| compound | symmetry | method | remark | ΔH_mix relative to Ti3Fe2Zn (P4/mmm) and Ti3Co2Zn (P4/mmm) [meV per atom] |
|---|---|---|---|---|
| tetragonal Ti-Fe-Co-Zn compound Ti6Fe3CoZn2 | I4mm | PBEsol | doubtful: the cell and its end members may not have kept one structure | 1.012 |